Calculated properties

Formula & Symmetry & Theory & Reflectivity for light of wavelength 450 nm [%] & Reflectivity for light of wavelength 550 nm [%] & Reflectivity for light of wavelength 633 nm [%] & Reflectivity for light of wavelength 650 nm [%] \\
\hline
Sc$_{2}$TiRu$_{5}$Si$_{2}$ & P4/mbm & r2SCAN & 52 & 52 & 50 & 50 \\
Mg$_{6}$AgSn & P-6m2 & r2SCAN & 79 & 81 & 79 & 78 \\
LaAu$_{2}$ZnAl$_{2}$ & P-3m1 & r2SCAN & 54 & 54 & 58 & 59 \\
ScZr$_{2}$TiO & P4/mmm & r2SCAN & 50 & 56 & 56 & 56 \\
Ni4RhPt5 & P4/mmm & r2SCAN & 65 & 68 & 72 & 73 \\
SrNiZn & P-6m2 & r2SCAN & 60 & 54 & 57 & 57 \\
Sc$_{6}$Al$_{2}$CO & Fm-3m & r2SCAN & 54 & 55 & 51 & 50 \\
Ti2VCuN & P4/mmm & r2SCAN & 51 & 56 & 55 & 55 \\
Ca$_{8}$Mg$_{2}$Cu & C2/m & r2SCAN & 52 & 66 & 72 & 72 \\
Ca$_{3}$Mg$_{9}$Ag$_{2}$ & Immm & r2SCAN & 72 & 80 & 81 & 81 \\
FeCo$_{2}$Zn & P4/mmm & r2SCAN & 60 & 58 & 62 & 63 \\
Zr$_{2}$FeCo & P4/mmm & r2SCAN & 51 & 51 & 51 & 51 \\
Y$_{4}$HfAs$_{5}$ & I4/m & r2SCAN & 38 & 39 & 36 & 36 \\
MgNiSi$_{2}$ & Cmcm & r2SCAN & 57 & 60 & 60 & 60 \\
LaRhAs & P-6m2 & r2SCAN & 33 & 56 & 55 & 56 \\
Ca2Ni2In & Immm & r2SCAN & 54 & 55 & 59 & 58 \\
Sr$_{2}$PtGa$_{3}$ & P6$_{3}$/mmc & r2SCAN & 49 & 46 & 53 & 54 \\
Rh5Ir2Pt5 & C2/m & r2SCAN & 76 & 79 & 80 & 81 \\
RhPd$_{3}$Ge$_{4}$ & Pm & r2SCAN & 52 & 52 & 51 & 51 \\
Sr3Ga3Si & C2/m & r2SCAN & 46 & 48 & 48 & 50 \\
Ir2Al8Ge & C2/m & r2SCAN & 59 & 55 & 54 & 53 \\
Ta$_{3}$Mn & Immm & r2SCAN & 59 & 60 & 61 & 62 \\
ScZn$_{2}$Ge & P4/mmm & r2SCAN & 65 & 66 & 65 & 65 \\
La$_{4}$Bi$_{2}$AsP & P2/m & r²SCAN+rVV10 & 38 & 33 & 31 & 32 \\